Calculated properties

| Crystal | Symmetry | System | Method | Remark | Result |
|---|---|---|---|---|---|
| RuCaN₃ | #63 | - | r2SCAN | - | density of states within about 0.2 eV of the Fermi level 0.432 states/eV per atom |
| Mn₄Li₈O₁₁ | #1 | - | r2SCAN+U shifted to the HSE06 gap | - | refractive index at long wavelengths 2.11; electronic permittivity 4.47; refractive index at 589 nm 2.20; birefringence at long wavelengths 0.147; birefringence at 589 nm 0.171; Abbe number 17 |
| InSb₂S₄Cl | #12 | conduction electrons | HSE06 with spin–orbit coupling | - | highest power factor over relaxation time (300 K) 11 ×10¹⁰ W/(m K² s); highest power factor over relaxation time (600 K) 18 ×10¹⁰ W/(m K² s); highest power factor over relaxation time (900 K) 22 ×10¹⁰ W/(m K² s) |
| OsCeSi | #129 | - | r2SCAN | - | interband ε2 (3 eV) 15; interband ε2 (5 eV) 11 |
| C₁₂H₁₄O₆ | #20 | - | r2SCAN+rVV10 | - | mean Bader basin volume (C) 8.5 Å³; mean Bader basin volume (H) 5.4 Å³; mean Bader basin volume (O) 16.1 Å³ |
| Ga₁₀NiLa₂ | #139 | - | r2SCAN | - | reflectance (450 nm) 59 %; reflectance (550 nm) 62 %; reflectance (633 nm) 63 %; reflectance (650 nm) 63 % |
| Ba2FeTeO6 | C2/m | - | HSE06 | - | electronic permittivity 3.93; refractive index 1.98; birefringence 0.025; reflectance below the gap 0.109; electronic polarisability 16.9 Å³ per formula unit |
| Au₅Ag₂Ca₄ | #10 | - | r2SCAN | - | unscreened plasma energy of free electrons 4.76 eV; least unscreened plasma energy over polarisations 4.43 eV; lowest plasmon 8.43 eV; plasmonic quality −ε1/ε2 at 633 nm 0.68; sunlight absorbed by an opaque piece 36 %; daylight through a 10 nm film 39 % |
| ZnCu₅ | #189 | - | r2SCAN | - | permittivity at 633 nm (ε1) -18; permittivity at 633 nm (ε2) 10 |
| Ir₇Ca₄As₆ | #229 | - | r2SCAN | - | reflectance (450 nm) 51 %; reflectance (550 nm) 47 %; reflectance (633 nm) 50 %; reflectance (650 nm) 51 % |
| BiMgSbO6 | P42nm | carriers: electrons | PBEsol, with HSE06's band energies | - | acoustic phonons' share of the electrons' resistance, to the nearest 5% 0.00 %; electrons' density-of-states mass on HSE06's bands 0.27 mₑ |
| HfBa₂S₄ | #139 | - | HSE06 with spin–orbit coupling | - | undoped Seebeck coefficient (a, 900 K) -811 μV/K; undoped Seebeck coefficient (c, 900 K) 1187 μV/K |
| Sc₅AsSe₄ | #71 | V_Se⁰ (site 1 of 2), 30-site supercell | BEEF-vdW | - | density of states within about 0.4 eV of the Fermi level 0.608 states/eV per atom |
| ZnCu₂SiSe₄ | #82 | - | r2SCAN | - | field gradient Vzz (Se) 24.0 ×10²¹ V/m²; field gradient's asymmetry (Se) 0.31 |
| NiRbSbF₆ | #143 | - | r2SCAN+U | - | mean spins with what they induce (Ni) 2 μB |
| AlCu₂Ta | #123 | - | PBEsol | - | lowest optical phonon at the zone centre (negative if imaginary) 133.9 cm⁻¹ |
| Eu₂GeSe₄ | #11 | - | r2SCAN+rVV10 | - | mean Bader basin volume (Eu) 21.0 Å³; mean Bader basin volume (Ge) 14.7 Å³; mean Bader basin volume (Se) 33.0 Å³ |
| P3̄m1 ThCu₂P₂(0001) with a Fm3̄m PtSn₂(111) overlayer | - | - | r2SCAN+rVV10 | - | shortest distance across 2.48 Å; interface dipole -0.220 eV |
| CrAl₁₈Y₉Ca₃SiO₄₈ | #1 | - | r2SCAN+U shifted to the HSE06 gap | - | refractive index at long wavelengths 1.88; electronic permittivity 3.55; refractive index at 589 nm 2.03; birefringence at long wavelengths 0.020; birefringence at 589 nm 0.187; onset of direct absorption at 1 per μm 1.89 eV |
| SnCu₂BaS₄ | #152 | - | r2SCAN | - | largest shear thickness coupling k2 0.6 %; largest clamped film e31f 0.20 C/m²; largest harvesting figure 0.37 GPa |
| HgAg₂GeO₄ | #42 | - | r2SCAN with spin–orbit coupling | The undoped crystal's own electrons and holes change the coefficient by 10 μV/K or more up to 10²¹ per cm³ at 300 K, up to 10²¹ at 600 K and up to 10²¹ at 900 K, and the second set's often at heavier doping and lower temperature too. Those values, of which some even have their sign reversed, hang on the overlap, and on giving electrons and holes the same relaxation time. r2SCAN can close a real gap. HSE06 gives these bands a gap of 0.81 eV | undoped Seebeck coefficient (300 K) -20 μV/K; undoped Seebeck coefficient (600 K) -47 μV/K; undoped Seebeck coefficient (900 K) -64 μV/K |
| CuAuPt₂ | #123 | - | EAM (force field) | - | elastic constant C44 85.30 GPa; Poisson's ratio (Hill average) 0.378; longitudinal speed of sound in a polycrystal 4.076 km/s; transverse speed of sound in a polycrystal 1.806 km/s; elastic Debye temperature 249.3 K |
| LiCd2AlO4 | I-42m | - | AM05 | - | volume 13.2 Å³/atom |
| SrZnPH | P4/nmm | - | r2SCAN | - | field gradient Vzz (Sr) 2.04 ×10²¹ V/m²; field gradient's asymmetry (Sr) 0.00; quadrupole coupling size (Sr) 15.1 MHz; highest NQR line (Sr) 2.51 MHz; field gradient Vzz (Zn) -0.60 ×10²¹ V/m²; field gradient's asymmetry (Zn) 0.00 |